PW91 predicts that GeCSe₄ (space group Cc, No. 9) has a conventional cell volume (24 atoms) of 666.9 Å³.